Simulation summary

r²SCAN run on CdO₄Rb₂Si (P2₁) finished: total magnetic moment = 0.00 μB per formula unit
r²SCAN+rVV10 run on ClO₃PbV (Pnma) finished: total magnetic moment = 0.00 μB per formula unit
r²SCAN run on GaLi₃Mg₃Pb₂ (P6̄2m) finished: total magnetic moment = 0.00 μB per formula unit
r²SCAN run on Co₂Ge₂Th (I4/mmm) finished: total magnetic moment = 1.77 μB per formula unit
PBEsol run on Fe₄GaGePd₂Pt₂Si₂ (I4mm) (remark: another spin order may be lower) finished: total magnetic moment = 7.98 μB per formula unit
r²SCAN run on Ca₄O₁₉Os₆ (I23) finished: total magnetic moment = 0.00 μB per formula unit
r²SCAN run on BaGa₄Sr (P6/mmm) finished: total magnetic moment = 0.00 μB per formula unit
r²SCAN+rVV10 run on CdKS₂SeY (R3m) finished: total magnetic moment = 0.00 μB per formula unit
AM05 run on MgMnRh₂ (R3̄m) finished: total magnetic moment = 0.00 μB per formula unit
r²SCAN run on Ga₇O₂₈RhTi₈ (P1) finished: total magnetic moment = 0.00 μB per formula unit
PBEsol run on Pb3HfMn2O9 (P-3m1) finished: total magnetic moment = 0.00 μB per formula unit
r²SCAN run on Ag₃Ge₄P₆Pb (Fmm2) finished: total magnetic moment = 0.00 μB per formula unit